DFT results

- Ag2Mn2GeS6 [C2/m]: r2SCAN meta-GGA ⟨q_Bader⟩(Ag) 0.49 e, ⟨q_Bader⟩(Mn) 1.33 e, ⟨q_Bader⟩(Ge) 1.42 e, ⟨q_Bader⟩(S) -0.84 e
- CrF4 (chromium tetrafluoride) [I4_1md]: r2SCAN+U magnetic moment per atom 0.00 μB/atom
- RaGe2O5 [Cmce]: HSE06 hybrid DFT theoretical bandgap energy 3.78 eV
- TlRu(SO4)2 [C2/m]: r2SCAN meta-GGA magnitude of the Ru spin magnetic moment with spin-orbit coupling 0.61 μ_B
- Ba2ZnO3 [C2/c], interstitial H, in the growth that favours it most: r2SCAN with HSE06 band edges ΔEf(q = +1) with the Fermi energy at the VBM -1.23 eV, ΔEf(q = -1) with the Fermi energy at the VBM 4.51 eV
- SrCoAl2 [Cmcm]: r2SCAN meta-GGA spectral extent of optical hyperbolicity 0.00 eV, interband ε2 averaged over 800–2500 nm 33
- Ag6SeS2 [C2/m]: r2SCAN meta-GGA (remark: elastically unstable) second-order elastic constant C46 3.8 GPa
- BiScO4 [Cmmm], interstitial Bi: r2SCAN with HSE06 band edges double donor level (2+/+) below Ec 0.05 eV, donor level (+/0) above Ev 1.74 eV, donor level (+/0) below Ec 0.01 eV
- SrPb3S4 [P4/mmm]: r2SCAN+rVV10 effective static dielectric constant seen by a point charge 128.7
- NaLiSc2F8 [Cmmm]: r2SCAN meta-GGA n(Sc 3d) per atom summed over filled states 1.0, barycentre of the filled part of the Sc 3d band referenced to the valence band edge Ev -2.13 eV, n(F 2p) per atom summed over filled states 5.6, barycentre of the filled part of the F 2p band referenced to the valence band edge Ev -1.32 eV
- paralstonite barium calcium carbonate, oxygen vacancy (V_{O}), site 6g at 0.19 0.51 0.64: DD-RSH-CAM (remark: further charges may be stable) double donor level (2+/+) above Ev 3.56 eV, double donor level (2+/+) below Ec 5.44 eV, donor level (+/0) above Ev 4.48 eV, donor level (+/0) below Ec 4.52 eV
- Sr5Al2Sn5 [C2/m]: r2SCAN meta-GGA lightness in the CIE L*a*b* color space 76, CIE 1976 a* coordinate 0.00, CIELAB b* (+ yellow, − blue) 2, CIE 1976 a,b chroma 2